First-principles data

formula, space group, system, functional, remark, result, experiment
Li2MnBr4, "Cmmm, #65", -, r²SCAN+U+rVV10, -, electron effective mass 1.89 mₑ, -
Cs2Be3TeS3, Cc, -, HSE06, -, theoretical energy band gap 3.44 eV, -
NaO3Cl, "P2_1/m, #11", "(001)-oriented surface, film thickness 12.4 Å", vdW-DF-C09, -, theoretical energy band gap 4.60 eV, -
Ca2Pt2Cd, "Immm, #71", -, "phonons alone in PBEsol, at 300 K", -, 300 K mean free path of conduction electrons 14.7 nm, -
2H-TaSe2, P63/mmc, -, r2SCAN, -, density ρ 8.01 g/cm³; formation energy with respect to competing phases -83 meV/atom, density = 8.66 g/cm³ (2H)
ScGeBi3Te7, "P3m1, #156", "Va(Te)^0 (site 4 of 7), 36-atom simulation cell, with respect to the elemental phases", SevenNet-0 (machine-learned potential), doubtful: it includes the strain energy of another functional's geometry, defect formation energy 1.22 eV, -
Cd2InAlO5, "P6_3/mmc, #194", -, PBEsol, -, m_h* (harmonic average over directions) 3.499 mₑ, -
LiNi5Si2, "R-3m, #166", -, r2SCAN, -, atomic volume 10.4 Å3/atom, -